| Formula | Symmetry | Functional | Elastic constant (C11) [GPa] | Elastic constant (C12) [GPa] | Elastic constant (C13) [GPa] | Elastic constant (C22) [GPa] | Elastic constant (C23) [GPa] | Elastic constant (C33) [GPa] |
|---|---|---|---|---|---|---|---|---|
| ScPdAu$_{4}$ | C2/m, monoclinic | DFT (r2SCAN) | 208 | 123 | 120 | 208 | 105 | 237 |